1. Ba₆Cu₃O₁₁Y (Cm, No. 8): HSE06 largest absolute integrated magnetization in any Cu atomic sphere 0.60 μB, largest absolute integrated magnetization in any O atomic sphere 0.20 μB